tetragonal Sr2NiAsN (P4/mmm) by r²SCAN -> worst-axis ρ_0λ 205 ×10⁻¹⁶ Ω m²